Simulation summary

ThNi3Si2 [C2/m] / r2SCAN meta-GGA (remark: the magnetic order is undecided) / largest atomic moment 0.26 μB / magnetisation 0.00 T / size of the spin polarisation at Fermi level 0.00 % / lead of parallel spins over the best other order -3 meV per magnetic atom
MnBrF [Pmmn] / r2SCAN meta-GGA / largest atomic moment 4.15 μB / magnetisation 0.00 T / lead of parallel spins over the best other order -29 meV per magnetic atom
Au2SbO3 [P-1] / r²SCAN+rVV10 (remark: the magnetic order is undecided) / largest atomic moment 0.30 μB / magnetisation 0.01 T / size of the spin polarisation at Fermi level 26 % / lead of parallel spins over the best other order 0.0 meV per magnetic atom
Co2Al2S5 [I-4] / r²SCAN+rVV10 / largest atomic moment 2.36 μB / magnetisation 0.00 T
Sc2Al [P63/mmc] / r2SCAN meta-GGA / largest atomic moment 0.31 μB / magnetisation 0.14 T / size of the spin polarisation at Fermi level 53 % / lead of parallel spins over the best other order 8 meV per magnetic atom
Ni2MoO6 [P-3] / r²SCAN+U / largest atomic moment 1.70 μB / lead of parallel spins over the best other order -9 meV per magnetic atom
Co6GeSi [P-6m2] / r2SCAN meta-GGA / largest atomic moment 1.50 μB / magnetisation 1.10 T / size of the spin polarisation at Fermi level 35 % / lead of parallel spins over the best other order 10 meV per magnetic atom
Mg2Cr3O8 [P63mc] / HSE06 hybrid DFT (remark: the magnetic order is undecided) / largest atomic moment 1.74 μB / magnetisation 0.52 T / lead of parallel spins over the best other order 0.0 meV per magnetic atom
GdInWO6 [Pna21] / r2SCAN meta-GGA (remark: the magnetic order is undecided) / largest atomic moment 6.87 μB / magnetisation 0.00 T / lead of parallel spins over the best other order 0.0 meV per magnetic atom
Co3AlO6 [R3] / r2SCAN meta-GGA / largest atomic moment 2.75 μB / magnetisation 0.53 T
Ga26VN27 [Fm-3m] / r²SCANh (remark: the magnetic order is undecided) / largest atomic moment 1.59 μB / magnetisation 0.05 T
Cd6BeCoCr16S32 [Pmm2] / r2SCAN meta-GGA / largest atomic moment 2.79 μB / magnetisation 0.50 T / lead of parallel spins over the best other order -11 meV per magnetic atom